DFT results

r²SCAN gives Cu1 F6 Rb1 (space group #166) a unit cell volume (hexagonal axes) of 362.2 Å³ and a number of atoms in the cell of 24. SevenNet-l3i5+D3(BJ) (machine-learned potential) gives cubic SrHfO3 (space group #221) a unit cell volume of 69.89 Å³ and a number of atoms in the cell of 5. r²SCAN+SOC gives Au1 Pd4 Sn1 (space group #12) a cell volume V of 192.6 Å³ and a number of atoms in the cell of 12. HSE gives HfNb2 (space group Cmcm) a unit-cell volume of 232.8 Å³, a number of formula units Z of 4 and a volume per atom of 19.40 Å³. HISS gives Ge1 Si1 (space group #45) a unit cell volume of 307.7 Å³ and a number of formula units Z of 8. SevenNet-0 (machine-learned potential) predicts that AgZn2GaO4 (space group Fmm2) has a conventional cell volume (32 atoms) of 422.6 Å³. GGA-PBEsol predicts that Nb1 O6 Pb2 Sc1 (space group #25) has a cell volume V of 136.5 Å³, a number of formula units Z of 1 and a volume per atom of 13.65 Å³. SevenNet-l3i5+D3(BJ) (machine-learned potential) gives C1 Ga4 O4 (space group #82) a cell volume (Z = 2) of 237.1 Å³. revTPSS gives Pd5 Tl3 (space group #51) a conventional cell volume of 574.4 Å³ and a number of formula units Z of 4. MACE-MPA-0 (machine-learned potential) gives Ca4 Li2 N1 P1 Se2 (space group #139) a cell volume V (20 atoms) of 434.1 Å³. r²SCAN gives Al3 Pd2 Ru2 Sc1 (space group #160) a unit cell volume (hexagonal axes, Z = 3) of 343.9 Å³. GGA-PBE predicts that Ba1 Cu9 Ni1 P4 (space group #12) has a unit cell volume (Z = 4) of 862.2 Å³. GGA-PBEsol gives MgCd2ZnS4 (space group Amm2) a volume of the unit cell of 382.5 Å³ and a number of formula units Z of 2. r²SCAN+rVV10 predicts that Tl2NbBr4Cl2 (space group C2/m) has a unit cell volume (18 atoms) of 523.4 Å³. r²SCAN+D3(BJ)-ATM gives Al1 Cu1 Mg1 (space group #74) a cell volume V of 184.1 Å³ and a number of atoms in the cell of 12. GGA-PBEsol predicts that In1 La1 Pd2 (space group #194) has a unit-cell volume (Z = 2) of 170.7 Å³. r²SCAN gives Mg2 Pt1 Si1 Sr1 (space group #107) a unit cell volume (Z = 2) of 221.4 Å³ and a volume per atom of 22.14 Å³. r²SCAN predicts that Cu2 Li1 P2 Sc1 (space group #164) has a cell volume (Z = 1) of 84.24 Å³. r²SCAN, at 300 K with vibrations predicts that diaspore (AlO(OH)) (space group #62) has a conventional cell volume (Z = 4) of 118.9 Å³. r²SCAN predicts that Ir6 La4 O19 (space group #197) has a unit cell volume (58 atoms) of 744.1 Å³. r²SCAN gives Os1 Se1 Th1 (space group #216) a unit cell volume of 280.3 Å³, a number of formula units Z of 4 and a volume per atom of 23.36 Å³. GGA-PBEsol predicts that Hf1 O8 Zr3 (space group #65) has a volume of the unit cell of 258.4 Å³, a number of formula units Z of 2 and a volume per atom of 10.77 Å³. DFT-LDA predicts that diamond-cubic Ge (space group Fd-3m) has a cell volume V (8 atoms) of 178.6 Å³ and a volume per atom of 22.33 Å³. HSE predicts that Bi2 Sc3 (space group #166) has a unit cell volume (hexagonal axes, Z = 6) of 811.3 Å³. r²SCAN gives Ag1 Ir7 (space group #123) a cell volume of 116.6 Å³ and a number of atoms in the cell of 8. r²SCAN predicts that Ba1 O3 Sb1 (space group #225) has a unit cell volume (40 atoms) of 610.8 Å³. WC predicts that KTlBa2Br6 (space group R3) has a unit cell volume (hexagonal axes, 30 atoms) of 1240 Å³. GGA-PBEsol predicts that Ni3 Se1 (space group #63) has a unit cell volume of 190.8 Å³ and a number of formula units Z of 4. optB86b-vdW gives Rb2CO3 (space group P21/c) a unit cell volume (Z = 4) of 421.0 Å³ and a volume per atom of 17.54 Å³. HISS predicts that HgIn4Sb4Se (space group R3m) has a cell volume V (hexagonal axes) of 1001 Å³ and a number of formula units Z of 3. r²SCAN+D3(BJ) predicts that Pt3 S4 Se4 Sn1 (space group #8) has a unit cell volume of 522.1 Å³, a number of formula units Z of 2 and a volume per atom of 21.75 Å³. r²SCAN gives Ca3 Ge2 In3 Pt1 (space group #189) a cell volume V of 205.9 Å³ and a number of atoms in the cell of 9.